Simulation summary

Al₃InSb₄ (P4̄3m, #215) by r²SCAN+rVV10 and r²SCAN → maximum squared thickness-shear coupling factor 0.1 %, largest thin-film piezoelectric coefficient e_31,f 0.08 C/m2, maximum harvesting FOM (e_31,f)²/(ε_0ε_r) 0.1 GPa
Mg₄MnSe₅ (I4̄, #82) by r²SCAN+rVV10 and HSE06 → maximum squared thickness-shear coupling factor 3.3 %, largest thin-film piezoelectric coefficient e_31,f 0.24 C/m2, maximum harvesting FOM (e_31,f)²/(ε_0ε_r) 0.92 GPa